Within r2SCAN meta-GGA, tetragonal GdAgOSe (P4/nmm) is found to have a hole conductivity effective mass (directional harmonic mean) of 0.496 m_0 and a largest on-site spin moment of 6.920 μB.
Within DFT (PBEsol), rhombohedral Na<sub>5</sub>H<sub>4</sub>F (R-3m) (-0.5% biaxial strain parallel to (0001)) is found to have a hole conductivity effective mass (directional harmonic mean) of 2.092 m_0, a strain energy of 0.206 meV per atom and an avg. in-plane stress (+ = tension) of -0.337 GPa.
orthorhombic ordered SrSe<sub>0.25</sub>Te<sub>0.75</sub> (Cmmm) (uniaxially strained by -1.2% along [100]) was studied in BLYP+D3, where its hole conductivity effective mass (directional harmonic mean) equals 0.373 m_0.
Mg2Hg2Te3Se (Pm) was studied in LMBJ, where its hole conductivity effective mass (directional harmonic mean) equals 0.483 m_0.
monoclinic LaHTeS (Pm) was studied in rev-vdW-DF2, where its hole conductivity effective mass (directional harmonic mean) equals 0.631 m_0.
Within MN15-L, trigonal Ba<sub>2</sub>SrS<sub>3</sub> (P-3m1) is found to have a hole conductivity effective mass (directional harmonic mean) of 0.655 m_0.
Within TASK, orthorhombic ordered Ga<sub>0.5</sub>Al<sub>0.5</sub>P<sub>0.5</sub>Sb<sub>0.5</sub> (Pmc2<sub>1</sub>) is found to have a hole conductivity effective mass (directional harmonic mean) of 0.286 m_0.
tetragonal SnZn<sub>4</sub>Se<sub>5</sub> (I-4m2) was studied in PBEsol+D3(BJ)+U, where its hole conductivity effective mass (directional harmonic mean) equals 1.137 m_0.
Within mBJ, tetragonal KAg<sub>2</sub>PTe<sub>4</sub> (I-42m) is found to have a hole conductivity effective mass (directional harmonic mean) of 0.522 m_0.
monoclinic Fr<sub>3</sub>AtI<sub>2</sub>Br<sub>3</sub>Cl<sub>3</sub> (Cm) was studied in r2SCAN+D3(BJ)-ATM (remark: doubtful), where its hole conductivity effective mass (directional harmonic mean) equals 1.551 m_0.
trigonal PbCdTe<sub>2</sub> (P3m1) was studied in r2SCAN meta-GGA (remark: doubtful), where its hole conductivity effective mass (directional harmonic mean) equals 0.485 m_0.
In2Al4As5Sb (P3m1) was studied in SCAN+rVV10, where its hole conductivity effective mass (directional harmonic mean) equals 0.212 m_0.
Within DFT (PBEsol), monoclinic ordered Hf<sub>0.5</sub>Ti<sub>0.5</sub>NiSi<sub>0.25</sub>Ge<sub>0.75</sub> (Cm) is found to have a hole conductivity effective mass (directional harmonic mean) of 0.740 m_0 and a mixing energy relative to HfTiNi<sub>2</sub>Si<sub>2</sub> and HfTiNi<sub>2</sub>Ge<sub>2</sub> in the R3m structure of 2.637 meV per atom.
monoclinic ordered Cs<sub>0.5</sub>Rb<sub>0.5</sub>HTe (Pm) (SL with (m, n) = (1, 1)) was studied in r2SCAN+D3(BJ)-ATM, where its hole conductivity effective mass (directional harmonic mean) equals 0.776 m_0 and its Γ-point frequency of the computational cell's topmost phonon branch equals 2071 cm⁻¹.
rhombohedral GeBi<sub>2</sub>Te<sub>4</sub> (R-3m) (under biaxial strain of +2% in the (10-10) plane, other dimensions fixed) was studied in TASK, where its hole conductivity effective mass (directional harmonic mean) equals 0.358 m_0.
Within TASK, tetragonal ordered CdSe<sub>0.25</sub>S<sub>0.25</sub>Te<sub>0.5</sub> (I-4) is found to have a hole conductivity effective mass (directional harmonic mean) of 0.363 m_0.
Within AM05, orthorhombic ordered PbZnS<sub>1.5</sub>Te<sub>0.5</sub> (Amm2) (at the lattice parameters of Pb<sub>2</sub>Cd<sub>2</sub>S<sub>3</sub>Te) is found to have a hole conductivity effective mass (directional harmonic mean) of 0.748 m_0.
rhombohedral C<sub>3</sub>H<sub>12</sub>AlN (R3m) was studied in r2SCAN+rVV10 (remark: doubtful), where its hole conductivity effective mass (directional harmonic mean) equals 3.393 m_0.
C18H8B2N4O4 (P-1) (at 2 GPa) was studied in optB86b-vdW (remark: doubtful), where its hole conductivity effective mass (directional harmonic mean) equals 0.927 m_0.
orthorhombic Ca<sub>2</sub>MgTe<sub>3</sub> (Cmcm) was studied in r2SCAN meta-GGA, where its hole conductivity effective mass (directional harmonic mean) equals 0.379 m_0 and its Γ-point frequency of the computational cell's topmost phonon branch equals 245.6 cm⁻¹.
Within r2SCAN meta-GGA, monoclinic ordered Zr<sub>0.5</sub>Ti<sub>0.5</sub>O<sub>2</sub> (P2/c) (-2% biaxial strain parallel to (010)) is found to have a hole conductivity effective mass (directional harmonic mean) of 1.865 m_0, a strain energy of 12.76 meV per atom and an avg. in-plane stress (+ = tension) of -9.595 GPa.
Within revTPSS, rhombohedral AgPO<sub>3</sub> (R-3) (remark: doubtful) is found to have a hole conductivity effective mass (directional harmonic mean) of 1.510 m_0.
Within LDA (VWN), cubic Fr<sub>2</sub>TlGaCl<sub>6</sub> (Fm-3m) is found to have a hole conductivity effective mass (directional harmonic mean) of 0.754 m_0.
Within rev-vdW-DF2, rhombohedral Bi<sub>3</sub>AsTe<sub>6</sub> (R3m) (remark: doubtful: the gap is so narrow that the bands may be inverted) is found to have a hole conductivity effective mass (directional harmonic mean) of 0.136 m_0.
Within DFT (PBEsol), trigonal KLiZrF<sub>6</sub> (P312) (remark: doubtful) is found to have a hole conductivity effective mass (directional harmonic mean) of 7.491 m_0.
Within r2SCAN meta-GGA, tetragonal LaScAl<sub>2</sub>O<sub>6</sub> (P4/mmm) (SL with (m, n) = (2, 2)) is found to have a hole conductivity effective mass (directional harmonic mean) of 1.818 m_0.
tetragonal Bi<sub>3</sub>O<sub>4</sub>Br (P4/mmm) was studied in r2SCAN meta-GGA, where its hole conductivity effective mass (directional harmonic mean) equals 3.062 m_0 and its median optical transition energy equals 6.313 eV.
Within rMGGAC, triclinic As<sub>4</sub>O<sub>2</sub>Se<sub>3</sub>S (P1) is found to have a hole conductivity effective mass (directional harmonic mean) of 0.341 m_0.
TiSn3S5Se3 (P3m1) was studied in DFT (PBEsol) (remark: doubtful: the gap is so narrow that the bands may be inverted), where its hole conductivity effective mass (directional harmonic mean) equals 0.204 m_0.
tetragonal BeAl<sub>2</sub>Te<sub>4</sub> (I-4) was studied in DFT (PBEsol), where its hole conductivity effective mass (directional harmonic mean) equals 0.298 m_0, its isotropic shear modulus μ (Hill approximation) equals 24.29 GPa, its Hill Young's modulus E<sub>H</sub> equals 60.16 GPa, its elastic modulus C<sub>11</sub> equals 60.32 GPa and its elastic modulus C<sub>12</sub> equals 30.36 GPa.
monoclinic ordered Mg<sub>2</sub>In<sub>0.5</sub>Ga<sub>0.5</sub>BiN<sub>4</sub> (Pm) was studied in r2SCAN meta-GGA, where its hole conductivity effective mass (directional harmonic mean) equals 0.375 m_0.
tetragonal ordered Mg<sub>0.25</sub>Cd<sub>0.25</sub>Zn<sub>0.5</sub>Te (I-42m) was studied in r2SCAN meta-GGA, where its hole conductivity effective mass (directional harmonic mean) equals 0.301 m_0.